DFT results

monoclinic TiCl<sub>3</sub> (001) surface in No. 15, outermost layer 3 Cl, subsurface 2 Ti, pattern: 2 of 2 that end so / r2SCAN+U+rVV10 / cleavage energy 12.8 meV/Å² / direction-averaged surface stress (tensile positive) 0.0 N/m
NbSe5 in Cmcm, (010) surface, ending in 2 Se over Se / r2SCAN+rVV10 / cleavage energy 18.3 meV/Å² / direction-averaged surface stress (tensile positive) 0.0 N/m